Be1 O4 Zn3 in Pmn2<sub>1</sub> was studied in r2SCAN, where its F<sub>vib</sub>(50 K) equals 72 meV atom⁻¹, its F<sub>vib</sub>(100 K) equals 71 meV atom⁻¹, its F<sub>vib</sub>(200 K) equals 62 meV atom⁻¹, its F<sub>vib</sub>(298 K) equals 47 meV atom⁻¹, its F<sub>vib</sub>(600 K) equals -34 meV atom⁻¹ and its F<sub>vib</sub>(1000 K) equals -196 meV atom⁻¹.